Simulation summary

## Zr3CdC [Pm-3m]
r2SCAN results
cell volume V: 95.15 Å³
number of atoms in the cell: 5
volume per atom: 19.03 Å³